DFT results

Formula  Space group  Theory  Result
GaAl2Te3  C2/m  r2SCAN+rVV10  layer exfoliation energy 13.5 meV/Å²; exfoliation energy 54 meV/atom; monolayer ionization energy 5.30 eV; E_vac − E_CBM (monolayer) 3.42 eV
ZrGeTeSe3  Cmc2_1  r2SCAN+rVV10  layer exfoliation energy 20.3 meV/Å²; exfoliation energy 67 meV/atom; monolayer ionization energy 5.34 eV